Within DFT-r2SCAN, migration of the Sc_Zr–V_Zr pair in zirconium dioxide (ZrO₂) (monoclinic, net charge -5) (remark: The guest and the vacancy have formal charges of one sign, so they may repel, and be kept together only by the definition; this method missed its lab check) is found to have a migration barrier (along [0 0 1]) of 2.34 eV.